{"formula": "Au4 In1 Zn1", "sg": "P21/m, monoclinic", "xc": "DFT-r2SCAN", "n(Au 5d) per atom summed over filled states": 9.7, "occupied Au 5d band center relative to the Fermi level [eV]": -4.72, "n(Zn 3d) per atom summed over filled states": 10, "occupied Zn 3d band center relative to the Fermi level [eV]": -7.74, "n(In 5s) per atom summed over filled states": 1.4, "occupied In 5s band center relative to the Fermi level [eV]": -5.95}
{"formula": "TaW2Mo", "sg": "Immm", "case": "(001) surface, ending in TaMo over 2 W and, on the other side, ending in 2 W over TaMo", "xc": "DFT-r2SCAN", "average surface energy [J m⁻²]": 3.25, "azimuthally averaged mean surface stress (tensile > 0) [N/m]": 4.3}
{"formula": "N1 Sc5 Si3", "sg": "P63/mcm, hexagonal", "xc": "DFT-r2SCAN", "density [g cm⁻³]": 3.46, "energy above the convex hull of competing phases [meV per atom]": 36, "E_coh [eV per atom]": 5.42, "electronic density of states at the Fermi level N(E_F) [per eV per atom]": 0.26}
{"formula": "Cd2 S1 Se1", "sg": "P-4m2, tetragonal", "case": "S antisite on the Cd site (S_Cd)", "xc": "r²SCAN+rVV10 with HSE06 band edges", "free-to-bound emission linewidth at 300 K (electron capture in charge state +1) [eV]": 0.42}
{"formula": "frohbergite (iron ditelluride)", "case": "N atom occupying a Te lattice site (N_Te)", "xc": "r²SCAN with HSE06 band edges", "number of unpaired electrons per defect of charge 0": 1}
{"formula": "Ga3 Pt1 Si2 Y3", "sg": "P-62m, hexagonal", "xc": "DFT-r2SCAN", "remark": "metallic, and in good metals electrons carry most of the heat", "electronic part of the thermal conductivity at 300 K derived from the electrical resistivity via the W–F law [W/m·K]": 12, "ratio of bulk to shear moduli (K/G)": 2.09, "longitudinal acoustic velocity [km s⁻¹]": 4.73, "v_t [km s⁻¹]": 2.56, "v_m [km s⁻¹]": 2.85, "Debye temperature θ_D [K]": 317, "minimum lattice thermal conductivity [W/m·K]": 0.76}
{"formula": "Zr8Rh3Ag", "sg": "P4/mmm", "xc": "DFT-r2SCAN", "400–700 nm absorption cross section per volume of a sphere in water in the small-particle limit [μm²/μm³]": 13, "700–1350 nm absorption cross section per volume of a sphere in water in the small-particle limit [μm²/μm³]": 4.5}
{"formula": "lanthanum bismuthide (100) on a sodium magnesium fluoride (101) substrate", "xc": "r²SCAN+rVV10", "remark": "this method failed a lab check: work of separation", "interfacial work of separation [J m⁻²]": 0.50}
{"formula": "In1 Ni6 Pb1", "sg": "P4/mmm, tetragonal", "xc": "DFT-r2SCAN", "remark": "the magnetic order is undecided", "magnetic moment per atom [Bohr magnetons per atom]": 0.00}
{"formula": "Al2 Au2 Th1", "sg": "P4/nmm, tetragonal", "xc": "DFT-r2SCAN", "electron-phonon resistivity at 300 K [micro-ohm cm]": 19.0}
{"formula": "barium acetylide (BaC2)", "sg": "R-3m, rhombohedral", "xc": "DFT-r2SCAN", "remark": "the magnetic order is undecided", "largest site-resolved magnetic moment [μ_B]": 0.04, "volume magnetization μ_0M [T]": 0.03, "magnitude of the spin polarization at the Fermi level [%]": 35}
{"formula": "Sr2V0.75Ti0.25O4", "sg": "I4/mmm, tetragonal", "case": "random mixed crystal", "xc": "r²SCAN+U", "mixing enthalpy [meV per atom]": -1.3, "regular-solution coefficient of the mixing energy [eV per shared site]": -0.047, "net spin magnetic moment per atom [Bohr magnetons per atom]": 0.00, "density [g cm⁻³]": 5.12, "relative volume of mixing ΔV_mix/V_Vegard [%]": 0.0}
{"formula": "Mg2 O4 Pd1", "sg": "Cmmm, orthorhombic", "xc": "DFT-r2SCAN", "root-mean-square displacement of magnesium atoms along a at 298 K [Å]": 0.077, "root-mean-square displacement of magnesium atoms along b at 298 K [Å]": 0.078, "Mg c-axis RMS displacement at 298 K [Å]": 0.068, "root-mean-square displacement of palladium atoms along a at 298 K [Å]": 0.061, "root-mean-square displacement of palladium atoms along b at 298 K [Å]": 0.051, "Pd c-axis RMS displacement at 298 K [Å]": 0.047}
{"formula": "Na1 S4 Ti1 V1", "sg": "Cm, monoclinic", "xc": "DFT-r2SCAN", "stiffness coefficient c11 [GPa]": 57.5, "stiffness coefficient c12 [GPa]": 16.3, "stiffness coefficient c13 [GPa]": 20.8, "stiffness coefficient c22 [GPa]": 125, "stiffness coefficient c23 [GPa]": 22.8, "stiffness coefficient c33 [GPa]": 113}
{"formula": "Al1 Ca1 Cu1", "sg": "P-6m2, hexagonal", "xc": "DFT-PBEsol", "B_0 [GPa]": 51}
{"formula": "Ga2 La1 Sr1", "sg": "P-1, triclinic", "case": "neutral Ga self-interstitial (Ga_i), 32-atom cell, from the pure elements", "xc": "PET-MAD-S 1.6 (machine-learned potential)", "formation enthalpy [eV]": 0.84}